Calculated properties

Within DFT-r2SCAN, orthorhombic Au3 Ca4 Sn1 (space group Pmm2) is found to have a Re(ε) at 633 nm of -2.9 and an ε2 at 633 nm of 12.
Within DFT-r2SCAN, tetragonal B2 Ge1 Hf2 Ru5 (space group P4/mbm) is found to have a Re(ε) at 633 nm of 13 and an ε2 at 633 nm of 18.
Within DFT-r2SCAN, tetragonal Ru1 Y4 Zn3 (space group P4/mmm) is found to have a Re(ε) at 633 nm of -0.27 and an ε2 at 633 nm of 17.
tetragonal As1 Ca2 N1 Ni1 (space group P4/mmm) was studied in DFT-r2SCAN, where its Re(ε) at 633 nm equals 2.2 and its ε2 at 633 nm equals 2.8.
tetragonal Al1 Ni6 Ta1 (space group P4/mmm) was studied in DFT-r2SCAN, where its Re(ε) at 633 nm equals -11 and its ε2 at 633 nm equals 37.
Within DFT-r2SCAN, cubic Ba3 Ni1 Sr1 (space group Pm-3m) is found to have a Re(ε) at 633 nm of -5.7 and an ε2 at 633 nm of 14.
Within DFT-r2SCAN, orthorhombic Ag1 Ca1 O2 (space group Cmmm) is found to have a Re(ε) at 633 nm of -2.9 and an ε2 at 633 nm of 4.0.
La3ScO (space group Pm-3m) was studied in r2SCAN+rVV10, where its Re(ε) at 633 nm equals -15 and its ε2 at 633 nm equals 21.
tetragonal Au3 Ba2 Bi4 Mg1 (space group P-4m2) was studied in r2SCAN+rVV10, where its Re(ε) at 633 nm equals 4.7 and its ε2 at 633 nm equals 19.
tetragonal Ca2 Ge3 In1 Ni4 (space group P-4m2) was studied in DFT-r2SCAN, where its Re(ε) at 633 nm equals -6.5 and its ε2 at 633 nm equals 14.
triclinic Ag4 Al5 (space group P-1) was studied in DFT-r2SCAN, where its Re(ε) at 633 nm equals -28 and its ε2 at 633 nm equals 23.
Within DFT-r2SCAN, V3MoRu2 (space group P4/mmm) is found to have a Re(ε) at 633 nm of 5.7 and an ε2 at 633 nm of 35.
tetragonal Pd1 Zn2 Zr3 (space group P4mm) was studied in DFT-r2SCAN, where its Re(ε) at 633 nm equals 5.2 and its ε2 at 633 nm equals 23.
Within DFT-r2SCAN, WFe4Pt (space group F-43m) is found to have a Re(ε) at 633 nm of 1.5 and an ε2 at 633 nm of 29.
monoclinic Au1 Bi1 La1 (space group C2/m) was studied in r2SCAN+rVV10, where its Re(ε) at 633 nm equals 6.1 and its ε2 at 633 nm equals 26.
orthorhombic Ir1 Pt1 Sn4 Sr2 (space group Amm2) was studied in DFT-r2SCAN, where its Re(ε) at 633 nm equals 2.8 and its ε2 at 633 nm equals 13.
rhombohedral Ba1 Mg2 Zn9 (space group R-3m) was studied in DFT-r2SCAN, where its Re(ε) at 633 nm equals -15 and its ε2 at 633 nm equals 38.
monoclinic C1 Ge2 La2 Mo2 (space group C2/m) was studied in DFT-r2SCAN, where its Re(ε) at 633 nm equals 7.1 and its ε2 at 633 nm equals 20.
Within DFT-r2SCAN, PtZn2 (space group Immm) is found to have a Re(ε) at 633 nm of -9.5 and an ε2 at 633 nm of 9.9.
Within DFT-r2SCAN, tetragonal Al1 V2 Zn1 (space group P4/mmm) is found to have a Re(ε) at 633 nm of 13 and an ε2 at 633 nm of 26.
tetragonal Cu5 Ni1 Pd4 (space group P4/mmm) was studied in DFT-r2SCAN, where its Re(ε) at 633 nm equals -9.8 and its ε2 at 633 nm equals 19.
hexagonal As2 Er2 Ni1 (space group P6_3/mmc) was studied in DFT-r2SCAN, where its Re(ε) at 633 nm equals 7.8 and its ε2 at 633 nm equals 8.6.
Within DFT-r2SCAN, hexagonal B2 Pr1 Ru3 (space group P6/mmm) is found to have a Re(ε) at 633 nm of -0.90 and an ε2 at 633 nm of 15.
tetragonal Ag4 Au5 Mg1 (space group P4/mmm) was studied in DFT-r2SCAN, where its Re(ε) at 633 nm equals -17 and its ε2 at 633 nm equals 6.2.